Compound  Space group  Functional  max. abs. magnetic moment per V atom (within atomic spheres) [μB]  max. abs. magnetic moment per O atom (within atomic spheres) [μB]
Na2SrVO(PO4)2  Pnma  HSE06 hybrid DFT  0.73  0.11